Simulation summary

tetragonal ordered GaSb₀.₇₅As₀.₂₅ (I-42m, no. 121) / r²SCAN+rVV10 and r²SCAN (remark: signs depend on the cell's orientation) / piezoelectric stress coefficient e14 -0.24 C/m2 / piezoelectric stress coefficient e36 -0.24 C/m2
AuSb2As (Cm) / r²SCAN / DOS(E_F) 0.34 per eV per atom
rhombohedral ordered Mg₀.₅Zn₀.₅Se₀.₅S₀.₅ (R3m, no. 160), neutral missing magnesium atom (v_Mg), Mg-rich chemical potentials / r²SCAN / ΔM_net 0.0 μB
K2Cu2ThTe4 (C2/m) / r²SCAN+rVV10 / n-type DOS effective mass 0.78 m_0 / effective DOS N_c (T = 300 K) 1.7e+19 cm⁻³ / CB1–CB2 separation 1.03 eV / effective mass of a hole (m*_h) 0.68 m_0 / density-of-states mass m_d* for holes 1.6 m_0 / valence band effective density of states N_v at 300 K 5.2e+19 cm⁻³
cubic HfInPtRh (F-43m, no. 216) / r²SCAN / wavelength of the dip in reflectivity 600 nm / reflectivity at the dip 29 %
rhombohedral KNdSe₂ (R-3m, no. 166) / r²SCAN / frequency of the lowest Γ-point optical mode (negative values denote imaginary frequencies) 94.54 1/cm
tetragonal Be₃Se₄Zn (I-42m, no. 121), carriers: holes / a model fitted to full electron-phonon transport (PBEsol, on bands fitted to HSE06's, with spin-orbit coupling) / optimised power factor S²σ for hole doping (directional mean, model calibrated on full matrix elements) 12 μW/(cm K²)
orthorhombic NiO₃Pr (Pnma, no. 62) / r²SCAN+U / avg. Bader vol. (Pr) 15.9 Å3 / avg. Bader vol. (Ni) 7.2 Å3 / avg. Bader vol. (O) 11.0 Å3